Compound  Space group  Method  Result
Ba₂SrZn₂Ga₂  R-3m  DFT-PBEsol  unit-cell volume (hexagonal axes) 673.6 Å³; number of atoms in the cell 21
Ba₄LaSbSe₄  I4/m  r2SCAN+rVV10  unit cell volume 717.8 Å³; number of formula units Z 2
Li₇LaGe₂  R-3m  r2SCAN+rVV10  unit cell volume (hexagonal axes) 588.0 Å³; number of atoms in the cell 30
wurtzite indium monophosphide  -  PET-OMat-S (machine-learned potential)  unit cell volume 105.8 Å³; number of atoms in the cell 4
SnWO3  P4/nmm  r2SCAN+rVV10  cell volume 185.2 Å³; number of atoms in the cell 10
RuAuZn₂  Fm-3m  PET-MAD-S 1.6 (machine-learned potential)  volume of the conventional unit cell 225.5 Å³; number of atoms in the cell 16
TiIn₆  Fm-3m  DFT-HSE06  unit cell volume 670.6 Å³; number of formula units Z 4; volume per atom 23.95 Å³
Ti₄Nb₄W₄CoCu₃  P-43m  MACE-MPA-0 (machine-learned potential)  volume of the conventional unit cell 249.3 Å³; number of atoms in the cell 16; volume per atom 15.58 Å³